First-principles data

Task: estimate the SevenNet-0 (machine-learned potential) result for Au2Cu7Sn3 [P3m1] (remark: without LO-TO splitting).
Answer: top optical phonon 213 cm-1

Q: What does r2SCAN+U give for CrTiO3(OH) [Pmc21] (remark: without LO-TO splitting)?
A: The top optical phonon is 3658 cm-1.

Q: What does DFT-r2SCAN give for SrMg2N2 [P-3m1] (remark: without LO-TO splitting)?
A: The top optical phonon is 511 cm-1.

Q: What does DFT-r2SCAN give for Na2PtH4 [I4/mmm] (remark: without LO-TO splitting)?
A: The top optical phonon is 2106 cm-1.